Calculated properties

LiCo2GaSe4 (space group I-42m) / r2SCAN (remark: without LO-TO splitting) / highest Γ-point phonon frequency 363 cm-1
Ca5FeO6 (space group C2/m) / r²SCAN+U / energy above the convex hull 34 meV per atom / ρ_calc 3.71 g/cm^3
C14H28Co3N6O20P4 (space group P-1) / r²SCAN+rVV10 / theoretical minimum direct energy gap 1.45 eV
LiNbCoAl (space group F-43m) / HSE06 / theoretical minimum direct energy gap 1.57 eV / theoretical band gap including spin-orbit coupling 0.92 eV
Ta2RhAu (space group Pmmm) / r2SCAN / mean atomic volume 16.3 Å3/atom
strontium dialuminate (SrAl4O7) (space group C2/c), strontium-site lithium (Li_Sr) / r²SCAN with HSE06 band edges (remark: further charges may be stable) / (0/-1) CTL above the VBM 1.67 eV / (0/-1) CTL below the CBM 3.87 eV
C8H2Br4S2 (space group C2/c) / HSE06 / theoretical bandgap 3.29 eV
Al in place of Ge at the interface of NiGe(101) on Ge(111), 1.79×10¹⁴ per cm² / r2SCAN (remark: an idealized interface; this method failed its lab check) / Schottky barrier height for electrons 0.28 eV / ΦBp 0.08 eV
non-crystalline S50Sb50 / r²SCAN+rVV10 (remark: a learned potential made the glass; this method failed its lab check; its conductivities tend to be low) / AF thermal conductivity at 100 K 0.152 W m⁻¹ K⁻¹ / AF thermal conductivity at 150 K 0.169 W m⁻¹ K⁻¹ / AF thermal conductivity at 200 K 0.178 W m⁻¹ K⁻¹ / AF thermal conductivity at 250 K 0.182 W m⁻¹ K⁻¹ / AF thermal conductivity at 400 K 0.188 W m⁻¹ K⁻¹ / AF thermal conductivity at 500 K 0.189 W m⁻¹ K⁻¹
La2AgCuSi2 (space group P-6m2) / PBEsol / intrinsic resistivity at 300 K 45.9 μΩ cm
Ir3PdSn4 (space group P2/m) / r2SCAN / Vzz at the Pd nucleus -13.9 ×10²¹ V/m² / asymmetry parameter of the electric field gradient at Pd 0.02 / absolute value of the nuclear quadrupole coupling constant of palladium 221 MHz / maximum palladium nuclear quadrupole resonance (NQR) frequency 66.4 MHz
Mo2AsP (space group Imm2) / r2SCAN / EPC constant λ 0.497 / mean free path of electrons at 300 K 3.819 nm
BaBi2O4 (space group Cmcm) / GW (G₀W₀@r²SCAN) / theoretical bandgap 1.67 eV
ZrTi2Ni4As4 (space group Pm) / r2SCAN / elastic modulus c46 0.5 GPa
GaTi3N2 (space group P63/mmc) / r2SCAN / percentage of the positive CTE contribution offset by negative-Grüneisen modes at 300 K (r2SCAN) 0.00 % / r2SCAN full-QHA average linear CTE at 300 K 8.3 ppm/K
InGa5B2P8 (space group R3m) / PBEsol (remark: doubtful: the gap is so narrow that the bands may be crossed or inverted) / theoretical bandgap 0.02 eV
LaScO3/BiScO3 on BiScO3(001) / a dielectric-dependent hybrid + SOC (remark: this method failed a lab check: barrier for electrons) / conduction band lineup (BiScO3 measured from LaScO3) -1.819 eV
CsKVS3 (space group C2/m) / r²SCAN+rVV10 / energy offset between the first and second valence bands 1.28 eV
MoW2H3 (space group Cmcm) / PBEsol / bulk modulus K 304 GPa
VSnO4 (space group Cmmm), 1 + 1 superlattice / r2SCAN / largest local magnetic moment (spin contribution) 0.884 μ_B
C4H20N18O2 (space group P-1) / r²SCAN+rVV10 / Vzz at the O nucleus -12.3 ×10²¹ V/m² / asymmetry parameter of the electric field gradient at O 0.88 / absolute value of the nuclear quadrupole coupling constant of oxygen 7.59 MHz / maximum oxygen nuclear quadrupole resonance (NQR) frequency 2.05 MHz
BeCdGe2P4 (space group I-4), phosphorus-site oxygen (O_P) / r²SCAN with HSE06 band edges / zero-phonon energy for electron capture at a centre of charge 0 1.06 eV / relaxation energy for electron capture in charge state 0 0.51 eV / average phonon energy for electron capture in charge state 0 27 meV / lower bound on the electron–phonon coupling strength (Huang–Rhys S) for electron capture at defect charge 0 18.9 / classical energy barrier to non-radiative electron capture by the defect in charge state 0 0.15 eV / free-to-bound emission peak (radiative electron capture, initial q = 0) 0.55 eV
C23H30O9 (space group P1) / r²SCAN+rVV10 / bulk modulus divided by modulus of rigidity 2.23 / longitudinal acoustic velocity 3.46 km s⁻¹ / speed of sound (transverse waves) 1.83 km s⁻¹ / Debye sound velocity vD 2.05 km s⁻¹ / Debye temperature θD 295 K / κ_min 0.93 W m⁻¹ K⁻¹
Nb4GaC3 (space group P6_3/mmc) / r2SCAN (remark: without LO-TO splitting) / highest Γ-point phonon frequency 657 cm-1